First-principles data

[r²SCAN+rVV10] BiIr2O7 (No. 91) (remark: the magnetic order is undecided): maximum local magnetic moment = 0.34 μ_B, μ0M = 0.05 T, absolute value of the spin polarization at EF = 1 %, lowest energy among non-FM spin configurations, referenced to FM = -2 meV per magnetic atom
[r²SCAN+rVV10] MnFeSe2I (C2/m): maximum local magnetic moment = 4.31 μ_B, μ0M = 0.00 T, lowest energy among non-FM spin configurations, referenced to FM = -227 meV per magnetic atom